[r2SCAN+rVV10] orthorhombic SnS(100) on top of zinc-blende ZnTe(110): work of separation = 0.26 J/m², shortest distance across = 3.53 Å, interface dipole = -0.10 eV
[r2SCAN+rVV10] orthorhombic SrNbO3(010) on top of tetragonal Sr2Nb5O9(001): work of separation = 2.81 J/m², shortest distance across = 1.99 Å, contact potential = 1.17 eV